Calculated properties

At the r²SCAN+U level, Cs₃CoO₄ (cesium cobalt oxide) in C2/m, #12 (remark: the magnetic order is undecided) shows a magnetic moment per atom of 0.6 μB/atom.

At the r2SCAN meta-GGA level, LiScAs₂O₇ in C2, #5 shows a magnetic moment per atom of 0.0 μB/atom.

At the r2SCAN meta-GGA level, NaAlSi₂S₆ in P3₂, #145 shows a magnetic moment per atom of 0.0 μB/atom.

According to r2SCAN meta-GGA, Mg3P2 in P-3m1 has a magnetic moment per atom of 0.0 μB/atom.

At the DFT (PBEsol) level, TcCoAlSi (technetium cobalt aluminum silicide) in F4̄3m, #216 shows a magnetic moment per atom of 0.0 μB/atom.

At the DFT (PBE) level, Li4Y3Al3Si4 in Immm shows a magnetic moment per atom of 0.0 μB/atom.

According to r2SCAN meta-GGA, NaMoO3F in P21/m has a magnetic moment per atom of 0.0 μB/atom.

At the r²SCAN+rVV10 level, CrSn₂TaO₆ (chromium tin tantalum oxide) in R3, #146 shows a magnetic moment per atom of 0.0 μB/atom.

At the r2SCAN meta-GGA level, KCuO (potassium copper oxide) in I4/mmm, #139 shows a magnetic moment per atom of 0.0 μB/atom.

According to r2SCAN meta-GGA, intermetallic LaZn₄Ga in Cmmm, #65 has a magnetic moment per atom of 0.0 μB/atom.

According to DFT (PBEsol), Au₂Sb₄Te₃ in P3̄m1, #164 has a magnetic moment per atom of 0.0 μB/atom.

At the r2SCAN meta-GGA level, Y₂RuSi₂ (yttrium ruthenium silicide) in C2/m, #12 shows a magnetic moment per atom of 0.1 μB/atom.

According to HSE06 hybrid DFT, ordered Ga₀.₅Al₀.₅P in P4̄m2, #115 has a magnetic moment per atom of 0.0 μB/atom.

At the r²SCAN+rVV10 level, zirconium nitride iodide (ZrNI) in P3̄m1, #164 shows a magnetic moment per atom of 0.0 μB/atom.

At the r2SCAN meta-GGA level, K3NaF4 in Pm-3m shows a magnetic moment per atom of 0.0 μB/atom.

At the r²SCAN+U level, LiFeF₄ (lithium iron fluoride) in P2₁/c, #14 shows a magnetic moment per atom of 0.0 μB/atom.